{"formula": "Mo₂ZrO₈", "sg": "C2/c", "xc": "HSEsol", "unit cell volume [Å³]": 559.7, "number of atoms in the cell": 44, "volume per atom [Å³]": 12.72}
{"formula": "Al₂InZr", "sg": "I4̄m2", "xc": "MS1", "unit cell volume [Å³]": 151.7, "number of atoms in the cell": 8, "volume per atom [Å³]": 18.97}
{"formula": "Fe₃Li₄O₈", "sg": "P4₁32", "xc": "r²SCAN+U", "unit cell volume [Å³]": 556.2, "number of atoms in the cell": 60}
{"formula": "orthorhombic Ca₂Si", "sg": "Pnma", "xc": "DFT (LDA)", "unit cell volume (Z = 4) [Å³]": 305.0}